Simulation summary

When Li8SrCd4 [I4/mmm] is calculated with r²SCAN, the calculated E_gap is 0.00 eV.